Crystal, Space group, Functional, Result
Pb2ZrF8, Pnma, DFT (r2SCAN), Pb 6s orbital occupancy per atom 1.9; centroid of the occupied Pb 6s PDOS (E_VBM = 0) -3.89 eV; Pb 6p orbital occupancy per atom 0.6; centroid of the occupied Pb 6p PDOS (E_VBM = 0) -2.90 eV; Zr 4d orbital occupancy per atom 1.5; centroid of the occupied Zr 4d PDOS (E_VBM = 0) -3.45 eV
BaSc2Pt9, R-3m, DFT (r2SCAN), Ba 5p orbital occupancy per atom 6.0; EF-referenced center of mass of the occupied Ba 5p partial DOS -12.68 eV; Sc 3d orbital occupancy per atom 1.7; EF-referenced center of mass of the occupied Sc 3d partial DOS -2.86 eV; Pt 5d orbital occupancy per atom 9.0; EF-referenced center of mass of the occupied Pt 5d partial DOS -3.40 eV
MnIn2F6, P-1, r2SCAN+U, Mn 3d orbital occupancy per atom 5.1; centroid of the occupied Mn 3d PDOS (E_VBM = 0) -2.12 eV; In 5s orbital occupancy per atom 0.8; centroid of the occupied In 5s PDOS (E_VBM = 0) -4.18 eV; In 5p orbital occupancy per atom 0.8; centroid of the occupied In 5p PDOS (E_VBM = 0) -3.95 eV
Sc4PdGaAl2, R-3m, DFT (r2SCAN), Sc 3d orbital occupancy per atom 1.9; EF-referenced center of mass of the occupied Sc 3d partial DOS -2.01 eV; Pd 4d orbital occupancy per atom 9.2; EF-referenced center of mass of the occupied Pd 4d partial DOS -3.54 eV; Ga 4s orbital occupancy per atom 1.2; EF-referenced center of mass of the occupied Ga 4s partial DOS -6.82 eV
K2NaCo(NO2)6, Fm-3, r2SCAN+U, K 3p orbital occupancy per atom 6.0; centroid of the occupied K 3p PDOS (E_VBM = 0) -11.68 eV; Co 3d orbital occupancy per atom 7.5; centroid of the occupied Co 3d PDOS (E_VBM = 0) -1.96 eV; N 2p orbital occupancy per atom 2.6; centroid of the occupied N 2p PDOS (E_VBM = 0) -7.12 eV
Mg2MnF6, P-31m, r2SCAN+U, Mn 3d orbital occupancy per atom 5.1; centroid of the occupied Mn 3d PDOS (E_VBM = 0) -1.31 eV; F 2p orbital occupancy per atom 5.8; centroid of the occupied F 2p PDOS (E_VBM = 0) -3.92 eV
GaCr5S8, Cm, DFT (r2SCAN), Ga 4s orbital occupancy per atom 1.8; centroid of the occupied Ga 4s PDOS (E_VBM = 0) -3.76 eV; Ga 4p orbital occupancy per atom 0.9; Cr 3d orbital occupancy per atom 4.7; centroid of the occupied Cr 3d PDOS (E_VBM = 0) -2.25 eV; S 3p orbital occupancy per atom 4.6
Ba3Zn10In, Immm, DFT (r2SCAN), In 5p orbital occupancy per atom 3.5; EF-referenced center of mass of the occupied In 5p partial DOS -2.17 eV
Zr3SnO8, I-42m, DFT (r2SCAN), Zr 4d orbital occupancy per atom 1.7; centroid of the occupied Zr 4d PDOS (E_VBM = 0) -2.97 eV; Sn 5s orbital occupancy per atom 0.6; centroid of the occupied Sn 5s PDOS (E_VBM = 0) -5.96 eV; Sn 5p orbital occupancy per atom 0.9; centroid of the occupied Sn 5p PDOS (E_VBM = 0) -3.69 eV
Sc4NSe2S, P2/m, DFT (r2SCAN), S 3p orbital occupancy per atom 4.7; EF-referenced center of mass of the occupied S 3p partial DOS -5.80 eV
Ca3Pd, Cmcm, DFT (r2SCAN), Pd 4d orbital occupancy per atom 9.7; EF-referenced center of mass of the occupied Pd 4d partial DOS -3.04 eV
CsErZnSe3, Cmcm, r2SCAN+rVV10, Cs 5p orbital occupancy per atom 6.0; centroid of the occupied Cs 5p PDOS (E_VBM = 0) -7.98 eV; Er 5d orbital occupancy per atom 1.9; Zn 3d orbital occupancy per atom 10; centroid of the occupied Zn 3d PDOS (E_VBM = 0) -6.45 eV; Se 4p orbital occupancy per atom 4.9
Ca2Hf3O8, C2/m, DFT (r2SCAN), Hf 5d orbital occupancy per atom 1.7; centroid of the occupied Hf 5d PDOS (E_VBM = 0) -2.69 eV; O 2p orbital occupancy per atom 5.0; centroid of the occupied O 2p PDOS (E_VBM = 0) -1.69 eV
Tl3RhO6, R-3, DFT (r2SCAN), Tl 6s orbital occupancy per atom 0.9; EF-referenced center of mass of the occupied Tl 6s partial DOS -5.71 eV; Tl 6p orbital occupancy per atom 0.7; EF-referenced center of mass of the occupied Tl 6p partial DOS -3.99 eV; Rh 4d orbital occupancy per atom 7.1; EF-referenced center of mass of the occupied Rh 4d partial DOS -2.30 eV
YCoGa3Ge, I4mm, DFT (r2SCAN), Ga 4p orbital occupancy per atom 2.0; EF-referenced center of mass of the occupied Ga 4p partial DOS -3.85 eV; Ge 4s orbital occupancy per atom 1.3; EF-referenced center of mass of the occupied Ge 4s partial DOS -8.70 eV; Ge 4p orbital occupancy per atom 2.8; EF-referenced center of mass of the occupied Ge 4p partial DOS -3.23 eV
PdCuAu5, Cmmm, DFT (r2SCAN), Pd 4d orbital occupancy per atom 9.4; EF-referenced center of mass of the occupied Pd 4d partial DOS -2.31 eV; Cu 3d orbital occupancy per atom 9.9; EF-referenced center of mass of the occupied Cu 3d partial DOS -2.02 eV; Au 5d orbital occupancy per atom 9.7; EF-referenced center of mass of the occupied Au 5d partial DOS -4.29 eV